DFT results

formula & symmetry & theory & result \\
\hline
BaPt3 & R-3m & DFT-PBEsol & volume of the unit cell (hexagonal axes) 288.4 Å³; number of formula units Z 3 \\
Sc4Ni3Be3Si2 & Amm2 & DFT-PBE & volume of the unit cell 326.6 Å³; number of atoms in the cell 24 \\